Computed values

[r2SCAN+U] triclinic WO3 (P-1): total spin moment per formula unit = 0.00 μB
[optB88-vdW+SOC] hexagonal UCoGa (P6̄2m, hexagonal): magnetic moment = 0.93 μB/formula unit
[r²SCAN] hexagonal ThPtSn (P6₃mc, hexagonal): net magnetic moment = 0.00 μB per formula unit
[r2SCAN+U] rhombohedral Mn₃SbO₆ (R3, rhombohedral): total magnetic moment per formula unit = 4.0 μB